Formula, Symmetry, Functional, Real part ε1 of the complex permittivity for 633 nm light, Imaginary part of the dielectric constant at a wavelength of 633 nm
hexagonal CsYbSe₂, P6₃/mmc, r2SCAN+rVV10, 4.1, 0.61
tetragonal Pt₁₂Al₃Sb, P4/mmm, r2SCAN meta-GGA, 9.7, 41